Computed values

cubic indium(III) nitride [F-43m, no. 216] by r2SCAN+rVV10 -> unit cell volume 123.8 Å³, number of formula units Z 4
trigonal lutetium aluminum tungsten oxide (LuAlWO6) [P312, no. 149] by mBEEF -> unit cell volume 103.2 Å³, number of formula units Z 1, volume per atom 11.47 Å³
monoclinic potassium cobalt manganese sulfide (K3CoMnS3) [Pm, no. 6] by r2SCAN -> unit cell volume (8 atoms) 205.9 Å³, volume per atom 25.74 Å³
trigonal zinc nickel fluoride (Zn2NiF6) [P-31m, no. 162] by r2SCAN+rVV10 -> unit cell volume (Z = 1) 98.55 Å³, volume per atom 10.95 Å³
rhombohedral ZrSi3CGe3 [R3m, no. 160] by GFN1-xTB (tight binding) (remark: doubtful: it relaxed to a cell whose proportions differ from the given one's by over 8%) -> unit cell volume (hexagonal axes, 24 atoms) 482.5 Å³, volume per atom 20.11 Å³
monoclinic sodium mercury cadmium bromide (Na8HgCd3Br16) [Pm, no. 6] by r2SCAN+rVV10 -> unit cell volume 777.6 Å³, number of atoms in the cell 28
trigonal Sn2GeSi9 [P3m1, no. 156] by r2SCAN -> unit cell volume (Z = 1) 270.0 Å³
In4P3As [R-3m] by SCAN+rVV10 -> unit cell volume (hexagonal axes) 503.7 Å³, number of atoms in the cell 24
rhombohedral aluminum chromium oxide (Al3CrO6) [R-3, no. 148] by PBE -> unit cell volume (hexagonal axes, 60 atoms) 541.2 Å³, volume per atom 9.020 Å³
monoclinic BeCdZnTe2Se [C2, no. 5] by r2SCAN -> unit cell volume (24 atoms) 635.0 Å³
w-boron nitride by PBE+D3(BJ)-ATM -> unit cell volume 23.58 Å³, number of atoms in the cell 4
rhombohedral calcium gallium scandium nitride (CaGaScN2) [R3m, no. 160] by PET-MAD-S 1.6 (machine-learned potential) -> unit cell volume (hexagonal axes) 210.8 Å³, number of atoms in the cell 15